Simulation summary

According to r2SCAN, Mo2 Nb1 Ta6 (space group C2/m) has a shear modulus of 66.0 GPa, a Young's modulus of 179 GPa, a Poisson's coefficient ν of 0.36, a crystallographic density Dx of 14.5 g/cc, an incompressibility K of 211 GPa and a universal anisotropy factor AU of 0.18.

At the SevenNet-l3i5 (machine-learned potential) level, Ag1 Ba2 F2 Li1 Te2 (space group P-4m2) (+4.5% [001]/[100] shear strain) shows a strain energy Es of 3.000 meV atom⁻¹ and a τ of 0.834 GPa.